Calculated properties

(100)-oriented FeNbTe$_{3}$ surface in P2$_{1}$/m by RPBE => adsorption energy of O by RPBE 1.512 eV
NiRuSc$_{2}$ in P4/mmm, external pressure of 5 GPa by r2SCAN+rVV10 => density of states within about 0.2 eV of the Fermi level 0.376 states/eV per atom
amorphous Ge$_{26}$Sb$_{6}$Te$_{56}$Se$_{12}$ by DFT-r2SCAN (remark: a learned potential made the glass) => static dielectric constant 25.2
AuGeSr$_{2}$ in P2$_{1}$/m by DFT-r2SCAN => field gradient Vzz (Ge) -6.56 ×10²¹ V/m², field gradient's asymmetry (Ge) 0.60, quadrupole coupling size (Ge) 31.1 MHz, highest NQR line (Ge) 5.03 MHz
AcAgP$_{2}$Se$_{6}$ in bilayer form by r2SCAN+rVV10 => normal stiffness 45.4 GPa/nm, shear stiffness 18.7 GPa/nm, gap between the layers' outermost nuclei 3.10 Å
C$_{4}$CaMn$_{3}$O$_{12}$ in R32 by r2SCAN+U => quadrupole coupling size (Mn) 10.7 MHz, highest NQR line (Mn) 3.22 MHz
Mg$_{2}$RaSb$_{2}$ in P$\bar{3}$m1 by r2SCAN+rVV10 => bulk modulus 40 GPa
FeGe$_{2}$Y in Pnma by DFT-r2SCAN => electrons per atom (filled shells, Y 4d) 2.2, band centre from the Fermi level (filled shells, Y 4d) -2.90 eV, electrons per atom (filled shells, Fe 3d) 6.8, band centre from the Fermi level (filled shells, Fe 3d) -2.66 eV, electrons per atom (filled shells, Ge 4s) 1.3, band centre from the Fermi level (filled shells, Ge 4s) -9.51 eV
Sr2Zr3O8 in C2/m, holes by HSE06 with spin–orbit coupling => Seebeck coefficient at 900 K (doping 1e+18 per cm³) 841 μV/K, Seebeck coefficient at 900 K (doping 1e+19 per cm³) 643 μV/K, Seebeck coefficient at 900 K (doping 1e+20 per cm³) 445 μV/K, Seebeck coefficient at 900 K (doping 1e+21 per cm³) 251 μV/K
As$_{4}$CS$_{3}$Y$_{8}$ in R$\bar{3}$m by DFT-r2SCAN => interband ε2 (3 eV) 6.4, interband ε2 (5 eV) 8.1
Nb$_{5}$Se$_{4}$ in I4/m, +3% biaxial strain in (110), no Poisson relaxation by WC => density of states within about 0.2 eV of the Fermi level 0.590 states/eV per atom
Rb2HgF4 in I4/mmm by DFT-r2SCAN => distance to the next valence band 0.17 eV
Cu$_{2}$Pd$_{9}$Rh in P4/mmm by DFT-r2SCAN => net magnetic moment 0.32 μB/atom
RuTe$_{2}$Zr$_{6}$ in P$\bar{6}$2m by PBEsol with spin–orbit coupling => plasma energy (a) 2.1 eV, plasma energy (c) 5.1 eV
Cd$_{4}$Te$_{5}$Zn in R3m by DFT-r2SCAN => electron-phonon coupling λ with 0.1 holes per atom in r2SCAN 0.26, logarithmic mean energy of the phonons that couple with 0.1 holes per atom in r2SCAN 5.2 meV, superconducting temperature by anisotropic theory with 0.1 holes per atom in r2SCAN 0.0 K, superconducting temperature with 0.1 holes per atom in r2SCAN 0.0 K
Er$_{2}$Na$_{3}$SmTe$_{6}$ in C2/m by r2SCAN+rVV10 shifted to the HSE06 gap (remark: 4f levels left out) => calculated onset above band gap 1.09 eV, onset of direct absorption at 10 per μm 2.94 eV, direct absorption at 589 nm 0.00 per μm, efficiency of an ideal solar cell 0.5 μm thick by direct absorption 3.9 %
C4H8N4 in P21/c by r2SCAN+rVV10 => electron density of states mass 2.3 m_e, effective density of conduction states at 300 K 8.5e+19 per cm³, distance to the next conduction band 0.04 eV, hole mass 6.0 m_e, hole density of states mass 7.5 m_e, effective density of valence states at 300 K 5.2e+20 per cm³
AlInSe$_{4}$Zn in I$\bar{4}$ by r2SCAN with spin–orbit coupling => valence split off energy 0.37 eV, valence spin splitting 0.00 meV, conduction spin splitting 0.00 meV, conduction spin splitting coefficient α 0.07 eV Å
CdO$_{2}$Zn in Pmn2$_{1}$, n-type carriers by HSE06 with spin–orbit coupling => Seebeck coefficient at 600 K (doping 1e+18 per cm³) -378 μV/K, Seebeck coefficient at 600 K (doping 1e+19 per cm³) -191 μV/K, Seebeck coefficient at 600 K (doping 1e+20 per cm³) -63 μV/K
As$_{3}$H$_{4}$MnNS$_{6}$ in R3, under biaxial strain of +2.25% in the (0001) plane by DFT-PBEsol => largest spin moment on one atom 4.191 μB, energy relative to the unstrained cell 3.741 meV/atom, mean in-plane stress, positive in tension 1.494 GPa
GdNpOP in Pmc2$_{1}$, 155Gd Mössbauer resonance by DFT-r2SCAN => isomer shift against a source in SmPd3 (Gd) 0.45 mm/s, quadrupole coupling (Gd) 7.83 mm/s, field gradient Vzz (Gd) 17.8 ×10²¹ V/m², field gradient's asymmetry (Gd) 0.53
IInSeSn in P3m1 by DFT-HSE06 => calculated least direct gap 0.93 eV, calculated band gap with spin-orbit coupling 0.00 eV
(10$\bar{1}$0)-oriented HfN surface in P6$_{3}$/mmc by DFT-r2SCAN => surface energy 2.15 J/m2
Hf2AlC MAX phase in P63/mmc, pair: Al Hf by a learned potential, in random cells that it relaxed and DFT didn't => ordering energy by a learned potential, in cells that it relaxed and DFT didn't 415 meV per atom